BN in F-43m, C on N's site next to a vacancy of N by r2SCAN (remark: C_N–v_N can rearrange into a lower defect; v_N can rearrange into a lower defect) => binding energy of the complex ((C_N–V_N)^+2 formed from C_N^0 + V_N^+2, isolated defects minus complex) 1.63 eV, binding energy of the complex ((C_N–V_N)^+1 formed from C_N^0 + V_N^+1, isolated defects minus complex) 1.21 eV, binding energy of the complex ((C_N–V_N)^0 formed from C_N^-1 + V_N^+1, isolated defects minus complex) 0.93 eV, binding energy of the complex ((C_N–V_N)^-1 formed from C_N^-1 + V_N^0, isolated defects minus complex) 0.30 eV, binding energy of the complex ((C_N–V_N)^-2 formed from C_N^-1 + V_N^-1, isolated defects minus complex) -0.27 eV
baddeleyite-type hafnium(IV) oxide, interstitial oxygen adjacent to substitutional sulfur on the oxygen site by HSE06 (remark: S_O–O_i(0) has rearranged away from the named sites) => binding energy of the complex ((S_O–O_i)^0 formed from S_O^0 + O_i^0, isolated defects minus complex) 1.99 eV
A-lanthanum sesquioxide, substitutional strontium on the lanthanum site adjacent to substitutional strontium on the lanthanum site by HSE06 (remark: the host may rearrange around Sr_La–Sr_La(+1); a lower state of Sr_La–Sr_La(+1) may be missing; the host may rearrange around Sr_La(+1)) => binding energy of the complex (Fermi level at the host's own trapped hole's level, isolated defects minus complex) 1.38 eV
wurtzite gallium mononitride, interstitial fluorine adjacent to substitutional arsenic on the nitrogen site by r2SCAN (remark: the host may rearrange around As_N–F_i(+1); As_N–F_i can rearrange into a lower defect; F_i can rearrange into a lower defect) => binding energy of the complex ((As_N–F_i)^+1 formed from As_N^0 + F_i^+1, isolated defects minus complex) 1.67 eV
diamond cubic elemental silicon in Fd-3m, interstitial fluorine adjacent to substitutional antimony by r2SCAN => binding energy of the complex ((Sb_Si–F_i)^+2 formed from Sb_Si^+1 + F_i^+1, isolated defects minus complex) -0.45 eV, binding energy of the complex ((Sb_Si–F_i)^0 formed from Sb_Si^+1 + F_i^-1, isolated defects minus complex) 0.74 eV
monoclinic gallium sesquioxide, interstitial gallium adjacent to substitutional nitrogen on the oxygen site by r2SCAN => binding energy of the complex ((N_O–Ga_i)^+2 formed from N_O^-1 + Ga_i^+3, isolated defects minus complex) 2.18 eV, binding energy of the complex ((N_O–Ga_i)^0 formed from N_O^-1 + Ga_i^+1, isolated defects minus complex) 1.03 eV
baddeleyite (zirconium(IV) oxide), substitutional lanthanum on the zirconium site adjacent to substitutional chlorine on the oxygen site by HSE06 (remark: the host may rearrange around Cl_O(+3); the host may rearrange around La_Zr(+2)) => binding energy of the complex (Fermi level at the host's own trapped hole's level, isolated defects minus complex) 0.80 eV
zincblende SiGe, substitutional phosphorus on the germanium site adjacent to substitutional gallium on the silicon site, ordered alloy phase by r2SCAN => binding energy of the complex ((Ga_Si–P_Ge)^0 formed from Ga_Si^-1 + P_Ge^+1, isolated defects minus complex) 0.66 eV
beta-trisilicon tetranitride, nitrogen vacancy adjacent to substitutional oxygen on the nitrogen site by PBE0 (remark: the host may rearrange around O_N(0)) => binding energy of the complex ((O_N–V_N)^-1 formed from O_N^0 + V_N^-1, isolated defects minus complex) 1.54 eV
tetragonal hafnium(IV) silicate in I4_1/amd, hafnium vacancy adjacent to substitutional fluorine on the oxygen site by r2SCAN (remark: the host may rearrange around F_O–v_Hf(+2); a lower state of F_O–v_Hf(+2) may be missing; the host may rearrange around v_Hf(+1)) => binding energy of the complex ((F_O–V_Hf)^+2 formed from F_O^+1 + V_Hf^+1, isolated defects minus complex) 1.33 eV
hafnium zirconate in Pc, interstitial hydrogen adjacent to substitutional tantalum on the hafnium site, ordered alloy phase by PBE0 => binding energy of the complex ((Ta_Hf–H_i)^+2 formed from Ta_Hf^+1 + H_i^+1, isolated defects minus complex) -0.12 eV, binding energy of the complex ((Ta_Hf–H_i)^0 formed from Ta_Hf^+1 + H_i^-1, isolated defects minus complex) 0.36 eV, binding energy of the complex ((Ta_Hf–H_i)^-1 formed from Ta_Hf^0 + H_i^-1, isolated defects minus complex) 0.25 eV, binding energy of the complex ((Ta_Hf–H_i)^-2 formed from Ta_Hf^-1 + H_i^-1, isolated defects minus complex) 0.42 eV
wurtzite AlN in P63mc, Hf on Al's site next to Zn on Al's site by r2SCAN => binding energy of the complex ((Hf_Al–Zn_Al)^+1 formed from Hf_Al^+1 + Zn_Al^0, isolated defects minus complex) 0.17 eV, binding energy of the complex ((Hf_Al–Zn_Al)^0 formed from Hf_Al^+1 + Zn_Al^-1, isolated defects minus complex) 0.66 eV, binding energy of the complex ((Hf_Al–Zn_Al)^-1 formed from Hf_Al^0 + Zn_Al^-1, isolated defects minus complex) 0.20 eV
4H-carborundum, interstitial carbon adjacent to a carbon-on-silicon antisite by r2SCAN => binding energy of the complex ((C_Si–C_i)^+2 formed from C_Si^0 + C_i^+2, isolated defects minus complex) 3.74 eV, binding energy of the complex ((C_Si–C_i)^+1 formed from C_Si^0 + C_i^+1, isolated defects minus complex) 3.61 eV, binding energy of the complex ((C_Si–C_i)^0 formed from C_Si^0 + C_i^0, isolated defects minus complex) 3.53 eV, binding energy of the complex ((C_Si–C_i)^-1 formed from C_Si^0 + C_i^-1, isolated defects minus complex) 3.40 eV
α-aluminum(III) oxide, substitutional calcium on the aluminum site adjacent to substitutional carbon on the aluminum site by HSE06 (remark: C_Al–Ca_Al(-4) has rearranged away from the named sites; the host may rearrange around C_Al–Ca_Al(-4); C_Al–Ca_Al(-4) may not be converged; the host may rearrange around C_Al(-3)) => binding energy of the complex ((C_Al–Ca_Al)^-4 formed from C_Al^-3 + Ca_Al^-1, isolated defects minus complex) -0.90 eV
wurtzite ZnO in P63mc, Cu on Zn's site next to interstitial Zn by HSE06 (remark: Cu_Zn–Zn_i(+2) has rearranged away from the named sites) => binding energy of the complex ((Cu_Zn–Zn_i)^+2 formed from Cu_Zn^0 + Zn_i^+2, isolated defects minus complex) 0.59 eV
alpha-quartz germanium(IV) oxide in P3_121, substitutional nitrogen on the oxygen site adjacent to substitutional nitrogen on the oxygen site by PBE0 => binding energy of the complex ((N_O–N_O)^+1 formed from N_O^0 + N_O^+1, isolated defects minus complex) 2.90 eV, binding energy of the complex ((N_O–N_O)^0 formed from N_O^0 + N_O^0, isolated defects minus complex) 1.18 eV, binding energy of the complex ((N_O–N_O)^-2 formed from N_O^-1 + N_O^-1, isolated defects minus complex) -0.51 eV